Calculated properties

CuLaSrTe3 [Pnma, #62] by HSE → theoretical Eg^dir 1.38 eV, theoretical SOC-corrected band gap 1.15 eV, theoretical lowest direct energy gap with spin–orbit effects 1.15 eV